Computed values

Crystal & Space group & Method & Remark & Result \\
\hline
V$_2$RuCoSi$_2$ & R$\bar{3}$m, No. 166 & DFT (PBEsol) & - & conventional cell volume (hexagonal axes) 256.4 Å³; number of atoms in the cell 18; volume per atom 14.24 Å³ \\
Na$_5$Ta$_{12}$N$_{20}$ & C2/m, No. 12 & r2SCAN meta-GGA & - & cell volume V 875.4 Å³; number of atoms in the cell 74; volume per atom 11.83 Å³ \\
BaPbCl$_4$ & P4/mmm, No. 123 & AM05 & - & unit-cell volume (6 atoms) 183.0 Å³ \\
Tl$_2$SBr$_2$Cl$_4$ & I4/mmm, No. 139 & DFT (PBEsol) & - & unit cell volume 467.9 Å³; number of formula units Z 2 \\
CaGaB$_3$O$_7$ & Cmme, No. 67 & r2SCAN meta-GGA & - & conventional cell volume 420.0 Å³; number of atoms in the cell 48 \\
Ge$_2$Sn$_2$S$_3$Se & Pm, No. 6 & PET-OMat-S (machine-learned potential) & doubtful: it relaxed to a cell whose proportions differ from the given one's by over 8% & volume of the unit cell 210.5 Å³; number of formula units Z 1 \\
Au$_6$Ge$_2$Sb & C2/m, No. 12 & r2SCAN meta-GGA & - & unit-cell volume (Z = 2) 358.9 Å³ \\
Mg2RuH6 & I4/m & r2SCAN meta-GGA & - & volume of the unit cell (Z = 2) 145.1 Å³ \\
Ca3LaSe4 & Cmmm & DFT (PBEsol) & - & cell volume 412.7 Å³; number of atoms in the cell 16; volume per atom 25.79 Å³ \\
K$_2$B$_4$O$_7$ & P$\bar{1}$, No. 2 & r2SCAN meta-GGA & - & volume of the conventional unit cell (Z = 4) 620.9 Å³ \\
Hf6RhZn5 & Immm & r2SCAN meta-GGA & - & unit cell volume (24 atoms) 422.4 Å³ \\
RbSbF$_4$ & Ama2, No. 40 & r2SCAN meta-GGA & - & cell volume 445.9 Å³; number of formula units Z 4; volume per atom 18.58 Å³ \\
LiPb$_2$TcO$_5$ & I4mm, No. 107 & vdW-DF-cx & - & cell volume V (Z = 2) 277.7 Å³ \\
LiEuTbS3 & C2/m & r2SCAN meta-GGA & - & volume of the unit cell 527.0 Å³; number of formula units Z 4 \\
CaHfSi$_2$O$_7$ & C2, No. 5 & r²SCAN+D3(BJ) & - & unit cell volume 268.6 Å³; number of formula units Z 2 \\
B1 KBr & - & SCAN+rVV10 & - & volume of the conventional unit cell 278.9 Å³; number of formula units Z 4 \\
KZrO3 & C2/m & vdW-DF-cx & - & conventional cell volume (Z = 4) 288.7 Å³ \\
FeSc$_3$N & Pm$\bar{3}$m, No. 221 & r2SCAN meta-GGA & - & cell volume V 84.30 Å³; number of formula units Z 1; volume per atom 16.86 Å³ \\
TiSSe & P3m1, No. 156 & vdW-DF2 & - & unit cell volume 69.98 Å³; number of formula units Z 1 \\
AlB$_5$N$_6$ & C2, No. 5 & DFT (PBEsol) & - & unit-cell volume 157.4 Å³; number of formula units Z 2 \\
Dy$_2$MgGe$_2$ & P4/mbm, No. 127 & r2SCAN meta-GGA & - & unit cell volume 221.1 Å³; number of atoms in the cell 10 \\
SrPdZn$_3$ & I4mm, No. 107 & r²SCAN+rVV10 & - & unit-cell volume (Z = 2) 196.7 Å³ \\
Zn3CdO4 & Pm-3m & SevenNet-l3i5 (machine-learned potential) & - & cell volume V 89.81 Å³; number of formula units Z 1 \\
LiZnP & F$\bar{4}$3m, No. 216 & PET-OMat-S (machine-learned potential) & - & unit cell volume 190.1 Å³; number of atoms in the cell 12 \\
WTaCSi & Pmm2 & r2SCAN meta-GGA & - & cell volume V 54.22 Å³; number of formula units Z 1 \\
YTaRu$_4$SnGe & P4/mmm, No. 123 & r2SCAN meta-GGA & - & volume of the unit cell 128.6 Å³; number of formula units Z 1 \\
Ru$_2$CoNiSi$_8$ & R3m, No. 160 & PET-OMat-S (machine-learned potential) & - & volume of the conventional unit cell (hexagonal axes) 509.8 Å³; number of formula units Z 3 \\
SiGeCl4 & Pmn21 & rev-vdW-DF2 & - & unit cell volume (12 atoms) 339.6 Å³ \\
AuAgSn$_2$ & Pmma, No. 51 & DFT (PBEsol) & - & volume of the conventional unit cell 180.0 Å³; number of atoms in the cell 8; volume per atom 22.50 Å³ \\
WNi$_2$Au & P4/mmm, No. 123 & DFT (PBEsol) & - & unit-cell volume 53.30 Å³; number of formula units Z 1 \\
ScAl$_3$N$_4$ & P$\bar{4}$3m, No. 215 & SevenNet-l3i5 (machine-learned potential) & - & unit cell volume 92.42 Å³; number of atoms in the cell 8 \\
Sr$_2$BiPO$_6$ & Cmc2$_1$, No. 36 & MACE-MPA-0 (machine-learned potential) & - & volume of the unit cell (40 atoms) 663.2 Å³ \\